Computed values

Zr$_{0.9}$Si$_{0.1}$O$_2$ on top of GaN by r²SCAN with hybrid band edges (remark: a learned potential made the glass) → valence-edge offset (hole barrier) 1.161 eV
HfO$_2$ with a largely disordered Ti$_3$Ba overlayer, with 7 O/nm² at the interface by r²SCAN with HSE06 band edges (remark: a learned potential made the glass; doubtful) → Φ$_{Bp}$ 4.702 eV
Zr$_{0.8}$Ga$_{0.2}$O$_{1.9}$ on top of 4H-SiC by r²SCAN with hybrid band edges (remark: a learned potential made the glass) → valence-edge offset (hole barrier) 2.088 eV
Ta3Sn on amorphous ZrO2 by r²SCAN with HSE06 band edges (remark: a learned potential made the glass; doubtful) → Φ$_{Bp}$ 3.721 eV
HfO$_2$ with a BiSr overlayer by r²SCAN with HSE06 band edges (remark: a learned potential made the glass; doubtful) → Φ$_{Bp}$ 4.30 eV
Hf$_{0.7}$Sc$_{0.3}$O$_{1.13}$N$_{0.48}$ on top of GaN by r²SCAN with hybrid band edges (remark: a learned potential made the glass) → valence-edge offset (hole barrier) 0.0750 eV
HfO$_2$ with a largely disordered AlPt overlayer by r²SCAN with HSE06 band edges (remark: a learned potential made the glass; doubtful) → Φ$_{Bp}$ 4.241 eV
Ta$_{0.6}$Ti$_{0.4}$O$_{2.3}$ on top of 4H-SiC by r²SCAN with hybrid band edges (remark: a learned potential made the glass) → valence-edge offset (hole barrier) 2.162 eV
HfO$_2$ with a crystalline MoW overlayer, with 7 O/nm² at the interface by r²SCAN with HSE06 band edges (remark: a learned potential made the glass; doubtful) → Φ$_{Bp}$ 3.786 eV
Tm$_{0.7}$Sr$_{0.3}$O$_{1.35}$ on top of GaN by r²SCAN with hybrid band edges (remark: a learned potential made the glass; 4f levels left out) → valence-edge offset (hole barrier) 0.454 eV
TaRu(101)/PbSe(100) interface by r²SCAN+rVV10 with HSE06 band edges (remark: this method failed a lab check: a barrier's change between two metals on one substrate) → Φ$_{Bp}$ 0.542 eV
Y$_{0.6}$B$_{0.4}$O$_{1.29}$N$_{0.14}$ on top of 4H-SiC by r²SCAN with hybrid band edges (remark: a learned potential made the glass) → valence-edge offset (hole barrier) 1.892 eV
Sc$_{0.8}$Ba$_{0.2}$O$_{1.4}$ on top of 4H-SiC by r²SCAN with hybrid band edges (remark: a learned potential made the glass) → valence-edge offset (hole barrier) 1.916 eV
Be$_{0.6}$Hf$_{0.4}$O$_{1.4}$ on top of GaN by r²SCAN with hybrid band edges (remark: a learned potential made the glass) → valence-edge offset (hole barrier) 1.333 eV
ZrO$_2$ with a crystalline HfTaN$_2$ overlayer by r²SCAN with HSE06 band edges (remark: a learned potential made the glass; doubtful) → Φ$_{Bp}$ 3.782 eV
monolayer PbI2 on TiTe2 by r²SCAN+rVV10 with HSE06 band edges (remark: this method failed a lab check: a barrier's change between two contacts, against spectra) → Φ$_{Bp}$ 1.807 eV
Si$_{0.7}$Nd$_{0.3}$O$_{1.85}$ on top of GaN by r²SCAN with hybrid band edges (remark: a learned potential made the glass; 4f levels left out) → valence-edge offset (hole barrier) 1.316 eV
amorphous Zr0.8Mg0.2O1.8 on 4H-SiC by r²SCAN with hybrid band edges (remark: a learned potential made the glass) → valence-edge offset (hole barrier) 2.194 eV
Sr$_{0.7}$Al$_{0.3}$O$_{1.15}$ on top of GaN by r²SCAN with hybrid band edges (remark: a learned potential made the glass) → valence-edge offset (hole barrier) 0.627 eV
Al$_2$O$_3$ with a crystalline Ti$_3$TaC$_4$ overlayer, with 4.5 O/nm² at the interface by r²SCAN with HSE06 band edges (remark: a learned potential made the glass; doubtful) → Φ$_{Bp}$ 4.524 eV
ZrO$_2$ with a HfZr overlayer by r²SCAN with HSE06 band edges (remark: a learned potential made the glass; doubtful) → Φ$_{Bp}$ 4.19 eV
HfO$_2$ with a Tl$_3$Ir overlayer by r²SCAN with HSE06 band edges (remark: a learned potential made the glass; doubtful) → Φ$_{Bp}$ 4.013 eV
Tc on amorphous ZrO2 by r²SCAN with HSE06 band edges (remark: a learned potential made the glass; doubtful) → Φ$_{Bp}$ 3.66 eV
SiO$_2$ with a Ta$_3$Ir overlayer by r²SCAN with HSE06 band edges (remark: a learned potential made the glass; doubtful) → Φ$_{Bp}$ 5.196 eV
Al$_2$O$_3$ with a crystalline Ru$_3$Nb overlayer, with 7 O/nm² at the interface by r²SCAN with HSE06 band edges (remark: a learned potential made the glass; doubtful) → Φ$_{Bp}$ 3.254 eV
crystalline NbOs on amorphous HfO2 with 2 O/nm² between them by r²SCAN with HSE06 band edges (remark: a learned potential made the glass; doubtful) → Φ$_{Bp}$ 3.797 eV
B$_{0.6}$Sc$_{0.4}$O$_{1.5}$ on top of GaN by r²SCAN with hybrid band edges (remark: a learned potential made the glass) → valence-edge offset (hole barrier) 1.434 eV
largely disordered NiSc on amorphous ZrO2 with 4.5 O/nm² between them by r²SCAN with HSE06 band edges (remark: a learned potential made the glass; doubtful) → Φ$_{Bp}$ 4.334 eV
CoSi(110)/SnS(100) interface by r²SCAN+rVV10 with HSE06 band edges (remark: this method failed a lab check: a barrier's change between two metals on one substrate) → Φ$_{Bp}$ 0.68 eV
SiO$_2$ on top of SiGe (50% Ge) (001) by r²SCAN with HSE06 band edges (remark: the glass was annealed by switching bonds; this method missed its lab check) → valence-edge offset (hole barrier) 3.68 eV
BaSi on amorphous Al2O3 by r²SCAN with HSE06 band edges (remark: a learned potential made the glass; doubtful) → Φ$_{Bp}$ 5.06 eV
amorphous Al0.5Ti0.5O1.5N0.17 on GaN by r²SCAN with hybrid band edges (remark: a learned potential made the glass) → valence-edge offset (hole barrier) 0.647 eV